{"compound": "tetragonal intermetallic PdCuZn2", "space_group": "P4/mmm, #123", "method": "r2SCAN meta-GGA", "resistivity times mean free path, ρλ (in the basal plane) [10⁻¹⁶ Ω m²]": 8.044, "resistivity times mean free path, ρλ (along c) [10⁻¹⁶ Ω m²]": 8.088}